Calculated properties

| compound | space group | functional | result |
|---|---|---|---|
| tetragonal CuIn₃P₂S₂ | P4̄m2 | r²SCAN+SOC | conventional cell volume (8 atoms) 187.5 Å³ |
| orthorhombic NaAuCl₂ | Amm2 | GGA-PBEsol | conventional cell volume (Z = 2) 171.9 Å³; volume per atom 21.49 Å³ |
| monoclinic K₃PbSe₃ | C2/m | PET-MAD-S 1.6 (machine-learned potential) | conventional cell volume 999.2 Å³; number of atoms in the cell 28 |
| rhombohedral NbTiCN | R3m | r²SCAN+rVV10 | conventional cell volume (hexagonal axes, 12 atoms) 124.8 Å³ |
| tetragonal K₄O(SO₄) | I4̄ | r²SCAN | conventional cell volume (20 atoms) 391.4 Å³ |
| hexagonal Be₄TaN₄ | P6₃/mmc | r²SCAN | conventional cell volume (Z = 2) 142.7 Å³; volume per atom 7.930 Å³ |
| tetragonal Fe₂Co₃Al | I4/mmm | r²SCAN | conventional cell volume (24 atoms) 273.6 Å³ |
| Na3BaSr2Sb3 | Amm2 | r²SCAN+rVV10 | conventional cell volume (Z = 2) 586.6 Å³ |